Simulation summary

We ran r²SCAN on GeC3 (P-4m2) and found that its ρ is 5.241 g cm⁻³, its mean nearest-neighbour distance is 1.724 angstrom, its average distance between C and its 4 nearest neighbours is 1.744 angstrom and its average distance between Ge and its 4 nearest neighbours is 1.901 angstrom.
We ran HSE06+SOC on electron carriers in SrZn2As2 (P-3m1) and found that its thermopower at 600 K for a doping level of 1e+18 cm⁻³ is -514 uV/K, its thermopower at 600 K for a doping level of 1e+19 cm⁻³ is -320 uV/K, its thermopower at 600 K for a doping level of 1e+20 cm⁻³ is -160 uV/K and its thermopower at 600 K for a doping level of 1e+21 cm⁻³ is -65 uV/K.